Simulation summary

We ran r2SCAN and r2SCAN+rVV10 on Ba6 Pt1 S5 (#12) and found that its ω_LO,max is 249 cm-1.
When Ag1 B2 Ba2 O6 (#12) is calculated with r2SCAN and HSE06, the ω_LO,max is 1382 cm-1.